First-principles data

crystal & space group & functional & r2SCAN electronic specific heat coefficient γ, including any spin-orbit correction [mJ/(mol K²)] \\
\hline
LiBa4Ag3 & Pmm2 & r2SCAN with the coupling to phonons & 21.30 \\